{"compound": "orthorhombic CaB2C6", "space_group": "No. 65", "method": "r2SCAN, harmonic, at constant volume", "r²SCAN-calculated harmonic lattice heat capacity Cv at 298 K [J/(mol K)]": 98.1}
{"compound": "CrPd7Cu4", "space_group": "C2/m", "method": "DFT-r2SCAN", "E_above_hull [meV per atom]": 58, "cohesive energy Ec [eV per atom]": 4.06, "density of states at the Fermi level [per eV per atom]": 0.57, "bare Sommerfeld coefficient [mJ/(mol K²)]": 16.2, "crystal density [g/cm³]": 10.52}